Calculated properties

Q: What does DFT (r2SCAN) give for Y3O3S (R-3) (at 300 K)?
A: The median mean free path of heat carriers is 67 nm, the median speed of heat-carrying phonons is 3.3 km s⁻¹ and the median relaxation time τ of the heat carriers is 20 ps.

Q: What does r2SCAN+rVV10 give for RaFe2Se4 (I4/m) (at 300 K)?
A: The median mean free path of heat carriers is 4.9 nm, the median speed of heat-carrying phonons is 1.5 km s⁻¹ and the median relaxation time τ of the heat carriers is 3.2 ps.

Q: What does DFT (r2SCAN) give for NdNbO4 (C2/c) (at 600 K)?
A: The median mean free path of heat carriers is 4.0 nm, the median speed of heat-carrying phonons is 2.9 km s⁻¹ and the median relaxation time τ of the heat carriers is 1.4 ps.

Task: estimate the r2SCAN+rVV10 result for Ca6ZrSe8 (Fm-3m) (calculated at 600 K).
Answer: median mean free path of heat carriers 12 nm, median speed of heat-carrying phonons 2.2 km s⁻¹ and median relaxation time τ of the heat carriers 5.3 ps

Q: What does r2SCAN+rVV10 give for Sr2Ca2BiSbO (I4mm) (calculated at 600 K)?
A: The median mean free path of heat carriers is 18 nm, the median speed of heat-carrying phonons is 2.4 km s⁻¹ and the median relaxation time τ of the heat carriers is 7.6 ps.

Q: What does DFT (r2SCAN) give for RbLu(SO4)2 (P2/c) (calculated at 300 K)?
A: The median mean free path of heat carriers is 11 nm, the median speed of heat-carrying phonons is 2.1 km s⁻¹ and the median relaxation time τ of the heat carriers is 5.1 ps.

Q: What does DFT (r2SCAN) give for Sr2NbWN5 (Cmc2_1) (calculated at 600 K)?
A: The median mean free path of heat carriers is 8.2 nm, the median speed of heat-carrying phonons is 2.5 km s⁻¹ and the median relaxation time τ of the heat carriers is 3.2 ps.

Q: What does r2SCAN+rVV10 give for alpha-lanthanum(III) sulfide (calculated at 300 K)?
A: The median mean free path of heat carriers is 21 nm, the median speed of heat-carrying phonons is 2.4 km s⁻¹ and the median relaxation time τ of the heat carriers is 8.9 ps.